DFT results

| Formula | Space group | Theory | Real part ε1 of the complex permittivity for 633 nm light | Imaginary part of the relative permittivity at 633 nm |
|---|---|---|---|---|
| ZrMo | P4/nmm | r2SCAN | 0.71 | 30 |